Computed values

* orthorhombic Zr3PdS [Cmcm]: r2SCAN meta-GGA zirconium 4d density of states at the Fermi energy per eV per zirconium atom 0.97, palladium 4d density of states at the Fermi energy per eV per palladium atom 0.27, sulfur 3p density of states at the Fermi energy per eV per sulfur atom 0.054
* orthorhombic Y3Pt [Pnma]: r2SCAN meta-GGA yttrium 4d density of states at the Fermi energy per eV per yttrium atom 1.01, platinum 5d density of states at the Fermi energy per eV per platinum atom 0.13
* orthorhombic EuPdIn2 [Cmcm]: r2SCAN meta-GGA europium 5d density of states at the Fermi energy per eV per europium atom 0.42, europium 4f density of states at the Fermi energy per eV per europium atom 0.75, palladium 4d density of states at the Fermi energy per eV per palladium atom 0.15, indium 5s density of states at the Fermi energy per eV per indium atom 0.057, indium 5p density of states at the Fermi energy per eV per indium atom 0.40
* tetragonal FeNi2Pt [P4/mmm]: r2SCAN meta-GGA iron 3d density of states at the Fermi energy per eV per iron atom 0.36, nickel 3d density of states at the Fermi energy per eV per nickel atom 0.63, platinum 5d density of states at the Fermi energy per eV per platinum atom 0.24
* rhombohedral Zr6CN3 [R3]: r2SCAN meta-GGA zirconium 4d density of states at the Fermi energy per eV per zirconium atom 0.84, carbon 2p density of states at the Fermi energy per eV per carbon atom 0.18, nitrogen 2p density of states at the Fermi energy per eV per nitrogen atom 0.097
* Ag2ZrAl [Fm-3m]: r2SCAN meta-GGA silver 4d density of states at the Fermi energy per eV per silver atom 0.055, zirconium 4d density of states at the Fermi energy per eV per zirconium atom 0.83, aluminum 3p density of states at the Fermi energy per eV per aluminum atom 0.21
* orthorhombic CsPa2S5 [Immm]: r²SCAN+rVV10 protactinium 6d density of states at the Fermi energy per eV per protactinium atom 0.073, protactinium 5f density of states at the Fermi energy per eV per protactinium atom 0.97, sulfur 3p density of states at the Fermi energy per eV per sulfur atom 0.022
* tetragonal Cu2Al [I4/mmm]: r2SCAN meta-GGA copper 3d density of states at the Fermi energy per eV per copper atom 0.062, aluminum 3p density of states at the Fermi energy per eV per aluminum atom 0.26
* triclinic V2Pd13 [P-1]: r2SCAN meta-GGA vanadium 3d density of states at the Fermi energy per eV per vanadium atom 1.52, palladium 4d density of states at the Fermi energy per eV per palladium atom 0.67
* rhombohedral Rb4TlNp3Se8 [R-3m]: r²SCAN+rVV10 thallium 6s density of states at the Fermi energy per eV per thallium atom 0.65, thallium 6p density of states at the Fermi energy per eV per thallium atom 0.006, neptunium 6d density of states at the Fermi energy per eV per neptunium atom 0.097, neptunium 5f density of states at the Fermi energy per eV per neptunium atom 0.60, selenium 4p density of states at the Fermi energy per eV per selenium atom 0.23
* hexagonal Y3FeIn3Ge2 [P-62m]: r2SCAN meta-GGA yttrium 4d density of states at the Fermi energy per eV per yttrium atom 0.37, iron 3d density of states at the Fermi energy per eV per iron atom 1.19, indium 5s density of states at the Fermi energy per eV per indium atom 0.016, indium 5p density of states at the Fermi energy per eV per indium atom 0.084, germanium 4s density of states at the Fermi energy per eV per germanium atom 0.003, germanium 4p density of states at the Fermi energy per eV per germanium atom 0.051
* triclinic RbHg2F8 [P-1]: r2SCAN meta-GGA mercury 5d density of states at the Fermi energy per eV per mercury atom 0.63, fluorine 2p density of states at the Fermi energy per eV per fluorine atom 0.33
* orthorhombic ZrCo2Ga3 [Cmcm]: r2SCAN meta-GGA zirconium 4d density of states at the Fermi energy per eV per zirconium atom 0.75, cobalt 3d density of states at the Fermi energy per eV per cobalt atom 0.74, gallium 4s density of states at the Fermi energy per eV per gallium atom 0.021, gallium 4p density of states at the Fermi energy per eV per gallium atom 0.17
* orthorhombic Hf3Pd2Si3 [Cmcm]: r2SCAN meta-GGA hafnium 5d density of states at the Fermi energy per eV per hafnium atom 0.59, palladium 4d density of states at the Fermi energy per eV per palladium atom 0.16, silicon 3p density of states at the Fermi energy per eV per silicon atom 0.14
* rhombohedral Cu3Zn2 [R-3m]: r2SCAN meta-GGA copper 3d density of states at the Fermi energy per eV per copper atom 0.088, zinc 3d density of states at the Fermi energy per eV per zinc atom 0.007
* orthorhombic TaRh6Pt5 [Cmmm]: r2SCAN meta-GGA tantalum 5d density of states at the Fermi energy per eV per tantalum atom 0.32, rhodium 4d density of states at the Fermi energy per eV per rhodium atom 1.28, platinum 5d density of states at the Fermi energy per eV per platinum atom 0.81
* cubic V3Ru [Fm-3m]: r2SCAN meta-GGA vanadium 3d density of states at the Fermi energy per eV per vanadium atom 0.48, ruthenium 4d density of states at the Fermi energy per eV per ruthenium atom 0.26
* hexagonal Ba2Ca3InAl5 [P-6m2]: r2SCAN meta-GGA barium 5d density of states at the Fermi energy per eV per barium atom 0.46, calcium 3d density of states at the Fermi energy per eV per calcium atom 0.37, indium 5s density of states at the Fermi energy per eV per indium atom 0.017, indium 5p density of states at the Fermi energy per eV per indium atom 1.38, aluminum 3p density of states at the Fermi energy per eV per aluminum atom 0.34
* rhombohedral La2NF [R-3m]: r2SCAN meta-GGA lanthanum 5d density of states at the Fermi energy per eV per lanthanum atom 0.46, lanthanum 4f density of states at the Fermi energy per eV per lanthanum atom 0.11, nitrogen 2p density of states at the Fermi energy per eV per nitrogen atom 0.034, fluorine 2p density of states at the Fermi energy per eV per fluorine atom 0.022
* cubic ScMg2Pt [F-43m]: r2SCAN meta-GGA scandium 3d density of states at the Fermi energy per eV per scandium atom 1.58, platinum 5d density of states at the Fermi energy per eV per platinum atom 0.15
* Ba3Pd2Bi4 [C2/m]: r²SCAN+rVV10 barium 5d density of states at the Fermi energy per eV per barium atom 0.12, palladium 4d density of states at the Fermi energy per eV per palladium atom 0.13, bismuth 6s density of states at the Fermi energy per eV per bismuth atom 0.010, bismuth 6p density of states at the Fermi energy per eV per bismuth atom 0.24
* orthorhombic Sr2InBi2 [Cmc21]: r²SCAN+rVV10 strontium 4d density of states at the Fermi energy per eV per strontium atom 0.17, indium 5s density of states at the Fermi energy per eV per indium atom 0.17, indium 5p density of states at the Fermi energy per eV per indium atom 0.13, bismuth 6s density of states at the Fermi energy per eV per bismuth atom 0.025, bismuth 6p density of states at the Fermi energy per eV per bismuth atom 0.13
* monoclinic Bi4InS7 [Cm]: r²SCAN+rVV10 bismuth 6s density of states at the Fermi energy per eV per bismuth atom 0.010, bismuth 6p density of states at the Fermi energy per eV per bismuth atom 0.61, indium 5s density of states at the Fermi energy per eV per indium atom 0.49, indium 5p density of states at the Fermi energy per eV per indium atom 0.057, sulfur 3p density of states at the Fermi energy per eV per sulfur atom 0.14
* tetragonal Mg4MnAu5 [P4/mmm]: r2SCAN meta-GGA manganese 3d density of states at the Fermi energy per eV per manganese atom 0.33, gold 5d density of states at the Fermi energy per eV per gold atom 0.049